DFT results

* tsumoite (bismuth monotelluride): optB86b-vdW volume of the conventional unit cell (12 atoms) 416.5 Å³
* ScNb₂Pd₉ (P4/mmm): r²SCAN cell volume 185.2 Å³, number of atoms in the cell 12